DFT results

trigonal YCsGeCl₆ (P312, #149) | r2SCAN+rVV10 | energy above hull: 63 meV/atom | cohesive energy: 3.93 eV/atom | density: 2.70 g/cm³
triclinic C₁₇H₁₃NO₃ (P-1, #2) | r2SCAN+rVV10 | energy above hull: 192 meV/atom | cohesive energy: 5.31 eV/atom | density: 1.51 g/cm³
monoclinic VSrSi₂O₆ (C2/c, #15) | r2SCAN+U | energy above hull: 0.0 meV/atom | density: 4.07 g/cm³
Ca2P2S6 (R-3) | r2SCAN+rVV10 | energy above hull: 74 meV/atom | cohesive energy: 4.19 eV/atom | density: 2.35 g/cm³
triclinic C₁₄H₁₂F₂N₄S₂ (P-1, #2) | r2SCAN+rVV10 | energy above hull: 281 meV/atom | cohesive energy: 4.92 eV/atom | density: 1.64 g/cm³
KBa4Np3O12 (R-3) | r2SCAN+U | energy above hull: 2 meV/atom | density: 7.16 g/cm³
trigonal PuSrNaCl₆ (P-31c, #163) | r2SCAN+U | energy above hull: 31 meV/atom | density: 3.49 g/cm³
triclinic C₁₆H₁₆CuN₂O₁₀ (P-1, #2) | r2SCAN+rVV10 | energy above hull: 378 meV/atom | cohesive energy: 4.82 eV/atom | density: 1.81 g/cm³
trigonal Fe₃Ca₃SbSi₂O₁₄ (P321, #150) | r2SCAN+U | energy above hull: 42 meV/atom | density: 3.94 g/cm³ | formation energy with spin-orbit coupling: -2.572 eV/atom
WP4O12 (C2/m) | r2SCAN+U | energy above hull: 46 meV/atom | density: 2.91 g/cm³
triclinic FeK₂Br₄ (P-1, #2) | r2SCAN+U+rVV10 | energy above hull: 29 meV/atom | density: 3.31 g/cm³
tetragonal potassium azide (I4/mcm, #140) | DFT-r2SCAN | energy above hull: 0.0 meV/atom | cohesive energy: 4.00 eV/atom | density: 2.06 g/cm³; vs expt.: density = 2.04 g/cm³ (body-centred tetragonal)
MgMnBr6 (P-31m) | r2SCAN+U+rVV10 | energy above hull: 131 meV/atom | density: 4.04 g/cm³
trigonal RhTlCsCl₆ (P312, #149) | r2SCAN+rVV10 | energy above hull: 120 meV/atom | cohesive energy: 3.09 eV/atom | density: 3.61 g/cm³ | formation energy with spin-orbit coupling: -1.206 eV/atom
monoclinic C₅H₈O₃ (C2/c, #15) | r2SCAN+rVV10 | energy above hull: 152 meV/atom | cohesive energy: 4.60 eV/atom | density: 1.48 g/cm³
rhombohedral ZrDy₃Cs₃S₈ (R-3m, #166) | r2SCAN+rVV10 (remark: 4f levels left out) | energy above hull: 4 meV/atom | density: 4.65 g/cm³
Tl3BS3 (P21/m) | DFT-r2SCAN | energy above hull: 0.0 meV/atom | cohesive energy: 3.56 eV/atom | density: 6.57 g/cm³ | formation energy with spin-orbit coupling: -0.462 eV/atom
cubic ordered Cd₀.₇₅Zn₀.₂₅S (P-43m, #215) | DFT-r2SCAN | energy above hull: 13 meV/atom | cohesive energy: 2.90 eV/atom | density: 4.63 g/cm³
rhombohedral Cu₃TeS₃Br (R3m, #160) | DFT-r2SCAN | energy above hull: 53 meV/atom | cohesive energy: 3.25 eV/atom | density: 4.98 g/cm³ | formation energy with spin-orbit coupling: -0.230 eV/atom
triclinic Tl₂UO₁₀P₂ (P-1, #2) | DFT-r2SCAN | energy above hull: 0.0 meV/atom | cohesive energy: 5.25 eV/atom | density: 6.52 g/cm³ | formation energy with spin-orbit coupling: -2.248 eV/atom
SrAl2As2O7 (R32) | DFT-r2SCAN | energy above hull: 1 meV/atom | cohesive energy: 5.41 eV/atom | density: 3.63 g/cm³
hungchaoite (MgB₄O₅(OH)₄·7H₂O) | r2SCAN+rVV10 | energy above hull: 2 meV/atom | cohesive energy: 4.53 eV/atom | density: 1.78 g/cm³; vs expt.: density = 1.7 g/cm³ (hungchaoite)
tetragonal C₄H₆CuN₃ (I-42d, #122) | r2SCAN+rVV10 | energy above hull: 149 meV/atom | cohesive energy: 4.60 eV/atom | density: 2.17 g/cm³
AgGaP2S6 (C2) | r2SCAN+rVV10 | energy above hull: 18 meV/atom | cohesive energy: 3.57 eV/atom | density: 3.49 g/cm³